First-principles data

- YAgS₂ (C2, No. 5), (100) surface, 16.6 Å thick film: PET-OMAD-S+D3(BJ) (machine-learned potential) specific surface energy 1.0 J/m^2
- Pt₂NiAg (P4/mmm, No. 123): PBEsol magnetization M 0.3 μB/atom